Computed values

We ran r²SCAN on NbTa8 (I4/mmm) and found that its unit cell volume (18 atoms) is 325.5 Å³.

When the Ta-Ru-Al compound TaRu<sub>5</sub>Al<sub>4</sub> (P4/mmm, #123) is calculated with PBEsol, the volume of the conventional unit cell is 137.6 Å³ and the number of atoms in the cell is 10.

When the Re-Ru compound ReRu (R-3m, #166) is calculated with PBEsol, the cell volume (hexagonal axes) is 83.95 Å³ and the number of formula units Z is 3.

When the cobalt ruthenium selenide CoRuSe<sub>2</sub> (P-4m2, #115) is calculated with r2SCAN+rVV10, the unit cell volume is 76.08 Å³ and the number of atoms in the cell is 4.

We ran r²SCAN on Gd2Pd2Cd (P4/mbm) and found that its volume of the unit cell is 223.8 Å³ and its number of atoms in the cell is 10.

When SrAsP<sub>2</sub> (P-1, #2) is calculated with HSE06, the cell volume (Z = 2) is 188.0 Å³ and the volume per atom is 23.50 Å³.

When rhombohedral titanium lead nitride Ti₂PbN (No. 166) is calculated with PBEsol, the unit-cell volume (hexagonal axes) is 179.6 Å³ and the number of atoms in the cell is 12.

When AgLiCdSiSe<sub>3</sub>S (P1, #1) is calculated with PBEsol, the unit cell volume is 186.6 Å³, the number of atoms in the cell is 8 and the volume per atom is 23.32 Å³.

We ran LAK on MgPb3S4 (Pm-3m) and found that its unit cell volume is 210.4 Å³, its number of atoms in the cell is 8 and its volume per atom is 26.30 Å³.

We ran PBE on A-site-ordered perovskite BaLaCo<sub>2</sub>O<sub>6</sub> (P4/mmm, #123) and found that its cell volume (10 atoms) is 117.5 Å³.

We ran r2SCAN+rVV10 on the magnesium gold antimonide MgAuSb (P4/nmm, #129) and found that its cell volume V is 133.5 Å³, its number of formula units Z is 2 and its volume per atom is 22.25 Å³.

We ran PET-OMAD-S (machine-learned potential) on the scandium yttrium nitride ScYN<sub>2</sub> (R3m, #160) and found that its unit cell volume (hexagonal axes) is 191.6 Å³, its number of formula units Z is 3 and its volume per atom is 15.97 Å³.

We ran r²SCAN on the silver tin antimonide Ag<sub>4</sub>SnSb (P4mm, #99) and found that its volume of the conventional unit cell is 124.6 Å³ and its number of formula units Z is 1.

When InGa<sub>4</sub>P<sub>3</sub>Sb<sub>2</sub> (R3m, #160) is calculated with HSE06, the conventional cell volume (hexagonal axes) is 742.4 Å³ and the number of formula units Z is 3.

When Nb5CN4 (R-3m) is calculated with PBEsol, the unit cell volume (hexagonal axes, 30 atoms) is 318.4 Å³.

When the calcium zinc aluminum germanide Ca<sub>2</sub>Zn<sub>3</sub>AlGe<sub>4</sub> (P-4m2, #115) is calculated with r²SCAN, the volume of the conventional unit cell is 195.1 Å³, the number of formula units Z is 1 and the volume per atom is 19.51 Å³.